{"formula": "monoclinic Pr4Cu2O7", "sg": "C2/m", "xc": "the Bethe-Salpeter equation for an X-ray absorption spectrum (on r2SCAN's bands)", "remark": "at one of O's 4 sites", "X-ray absorption cross section at the first maximum of the oxygen K edge from the Bethe–Salpeter equation [Mb]": 2.04}